First-principles data

Compound; Space group; Method; Remark; Result
Heusler Ni2FeSi; #225; r2SCAN; -; "largest atomic moment 2.98 μB; magnetisation 0.00 T; size of the spin polarisation at Fermi level 0.00 %; lead of parallel spins over the best other order -9 meV per magnetic atom"
GdMgSn; I4/mmm; r2SCAN; -; "largest atomic moment 7.21 μB; magnetisation 0.00 T; size of the spin polarisation at Fermi level 0.00 %; lead of parallel spins over the best other order -25 meV per magnetic atom"
Co2P5O16; P2/c; HSE06; -; "largest atomic moment 3.21 μB; magnetisation 0.32 T"
La4Ti2ReO12; #148; HSE06; -; "largest atomic moment 1.40 μB; magnetisation 0.00 T; lead of parallel spins over the best other order -15 meV per magnetic atom"
Bi15PdV16O64; Imm2; r2SCAN; the magnetic order is undecided; "largest atomic moment 0.54 μB; magnetisation 0.01 T"
Ca2RuO3(OH)3; R3; r2SCAN+rVV10; -; "largest atomic moment 1.47 μB; magnetisation 0.00 T; lead of parallel spins over the best other order -1 meV per magnetic atom"
iota-phase Ce7O12; -; r2SCAN; the magnetic order is undecided; "largest atomic moment 0.58 μB; magnetisation 0.16 T; size of the spin polarisation at Fermi level 100 %; lead of parallel spins over the best other order 5 meV per magnetic atom"
Ti2V8O15; C2/c; r2SCAN; -; "largest atomic moment 1.56 μB; magnetisation 0.00 T; lead of parallel spins over the best other order -58 meV per magnetic atom"
LaFe2Ge2; #139; r2SCAN; -; "largest atomic moment 2.86 μB; magnetisation 0.69 T; size of the spin polarisation at Fermi level 41 %; lead of parallel spins over the best other order 12 meV per magnetic atom"
MnV2O5; #63; r2SCAN+rVV10; -; "largest atomic moment 3.96 μB; magnetisation 0.00 T; lead of parallel spins over the best other order -16 meV per magnetic atom"
Gd3Ag4Cd2; I4/mmm; r2SCAN; the magnetic order is undecided; "largest atomic moment 7.25 μB; magnetisation 0.00 T; size of the spin polarisation at Fermi level 0.00 %; lead of parallel spins over the best other order -21 meV per magnetic atom"
Sc4B; #63; r2SCAN; -; "largest atomic moment 0.61 μB; magnetisation 0.00 T; size of the spin polarisation at Fermi level 0.00 %; lead of parallel spins over the best other order -24 meV per magnetic atom"
CoTaTe2; #14; r2SCAN+rVV10; -; "largest atomic moment 1.05 μB; magnetisation 0.00 T; size of the spin polarisation at Fermi level 0.00 %; lead of parallel spins over the best other order -21 meV per magnetic atom"
MnCo4In11; P2/m; r2SCAN; the magnetic order is undecided; "largest atomic moment 4.08 μB; magnetisation 0.22 T; size of the spin polarisation at Fermi level 35 %; lead of parallel spins over the best other order 0.0 meV per magnetic atom"
NaNb2O4; #57; r2SCAN; the magnetic order is undecided; "largest atomic moment 0.20 μB; magnetisation 0.06 T; size of the spin polarisation at Fermi level 8 %"
U5Ge3; #140; r2SCAN; -; "largest atomic moment 2.78 μB; magnetisation 1.09 T; size of the spin polarisation at Fermi level 69 %; lead of parallel spins over the best other order 55 meV per magnetic atom"
Y2W2O7; #8; r2SCAN+rVV10; the magnetic order is undecided; "largest atomic moment 0.65 μB; magnetisation 0.00 T"
Cd7Cr22S40; #5; r2SCAN; -; "largest atomic moment 2.87 μB; magnetisation 0.58 T; lead of parallel spins over the best other order 4 meV per magnetic atom"
TiNbO4; #7; SCAN; -; "largest atomic moment 0.37 μB; magnetisation 0.19 T; size of the spin polarisation at Fermi level 100 %; lead of parallel spins over the best other order 10 meV per magnetic atom"
U4Ir7Be6; Im-3m; r2SCAN; -; "largest atomic moment 1.43 μB; magnetisation 0.00 T; size of the spin polarisation at Fermi level 0.00 %; lead of parallel spins over the best other order -6 meV per magnetic atom"
La2NiHfO6; #14; r2SCAN+U+rVV10; -; "largest atomic moment 1.71 μB; magnetisation 0.00 T; lead of parallel spins over the best other order -4 meV per magnetic atom"
V2MoO7; #4; r2SCAN+U+rVV10; the magnetic order is undecided; "largest atomic moment 0.84 μB; magnetisation 0.22 T; lead of parallel spins over the best other order 0.0 meV per magnetic atom"
Ca24RhRu5O36; P-3; r2SCAN; the magnetic order is undecided; "largest atomic moment 1.24 μB; magnetisation 0.03 T; lead of parallel spins over the best other order -6 meV per magnetic atom"
Ti5As3; #193; r2SCAN; the magnetic order is undecided; "largest atomic moment 0.36 μB; magnetisation 0.13 T; size of the spin polarisation at Fermi level 29 %; lead of parallel spins over the best other order 3 meV per magnetic atom"